Computed values

monoclinic Fr$_{5}$Br$_{2}$I$_{3}$ in C2/m by DFT-PBEsol → volume of the conventional unit cell 1096 Å³, number of atoms in the cell 20